Calculated properties

[GLLB-SC] cubic ZnSe: calculated bandgap energy = 2.36 eV [lab value: band gap 2.58 eV (298 K)]
[HSE06 hybrid DFT] Be2OF2 in #119: calculated bandgap energy = 10.04 eV